{"formula": "triclinic Cs4SnGeI7Cl5", "sg": "#1", "xc": "GGA-PBEsol", "unit-cell volume [Å³]": 687.8, "number of atoms in the cell": 18, "volume per atom [Å³]": 38.21}
{"formula": "half-Heusler LuPtBi", "xc": "GGA-PBEsol", "unit cell volume [Å³]": 283.4, "number of atoms in the cell": 12}